First-principles data

| compound | symmetry | case | theory | remark | result |
|---|---|---|---|---|---|
| Co5SiP2 | P1 | - | r²SCAN+rVV10 | the magnetic order is undecided | net magnetization 0.06 Bohr magnetons per atom |
| Ti4CoAg | P4/mmm | - | SevenNet-l3i5 (machine-learned potential) | - | atomic volume 15.9 Å³ per atom |
| wurtzite-derived Zn2PN3 | - | point defect Ga_Zn | the study of a defect (r²SCAN, against HSE06's band edges, with one trapped carrier's self-interaction removed) | - | mid-gap defect formation energy in the most favourable chemical-potential limit 0.80 eV |
| NdCo2Cd | Pmma | - | DFT (r2SCAN) | - | spin polarisation near the Fermi level 12.39 %; maximum site-projected spin moment 2.681 μ_B |
| Na2AgMnBr5 | Cmc21 | - | r²SCAN+U+rVV10 | - | average Bader volume per Na atom 10.4 Å³; average Bader volume per Ag atom 21.5 Å³; average Bader volume per Mn atom 12.9 Å³; average Bader volume per Br atom 36.2 Å³ |
| ZrNb2Fe9 | R-3m | (01-18) surface | DFT (r2SCAN) | - | E_surf 2.47 J m⁻² |
| TaNbRu | Fmmm | - | SevenNet-l3i5 (machine-learned potential) | - | lowest Γ-point phonon frequency excluding acoustic modes (imaginary reported as negative) 63.12 cm^-1 |
| LuV0.5Mn0.5O3 | Pnma | random alloy | r²SCAN+U | - | mean nearest-neighbour V–O distance 2.01 Å; mean nearest-neighbour Mn–O distance 2.04 Å |
| SrLaMgTaO6 | Pc | point defect Al_Mg, at the defect's most favorable μ limit | r²SCAN with HSE06 band edges | further charges may be stable | defect formation energy at the valence band maximum (q = +1) -3.71 eV; defect formation energy at the valence band maximum (q = 0) 1.25 eV |
| KLi2CuI4 | I-42m | - | r²SCAN+rVV10 | - | in-plane (ab) hole effective mass 26 m_e; hole eff. mass (c direction) 15 m_e |
| CaCu3Ga2 | P6/mmm | - | DFT (r2SCAN) | - | DOS(EF) 0.36 per eV per atom |
| Ca4P2S | Cmmm | - | DFT (r2SCAN) | - | atomic volume 28.6 Å³ per atom |
| amorphous lanthanum-oxygen (40 at.% La and 60 at.% O) | - | point defect Mn_La, arithmetic mean over sites | hybrid DFT (HSE06) | this method failed its lab check; a learned potential made the glass | trap level Et − Ev (2+/1+) 0.82 eV; trap depth Ec − Et (2+/1+) 3.93 eV; trap level Et − Ev (1+/0) 1.42 eV; trap depth Ec − Et (1+/0) 3.34 eV; trap level Et − Ev (0/1-) 2.63 eV; trap depth Ec − Et (0/1-) 2.13 eV |
| Cd2SnSe3S | Cm | - | DFT (r2SCAN) | - | CBM effective mass 0.19 m_e |
| amorphous Si77La16Ti7 oxynitride with 20% N | - | - | hybrid DFT (HSE06) | a learned potential made the glass | calculated band gap including tail states 3.856 eV |
| FeNbGe2 | Pmmn | spins up-down-up-down | DFT (PBEsol) | doubtful | ΔE vs. the FM-start solution 301.2 meV per Fe atom |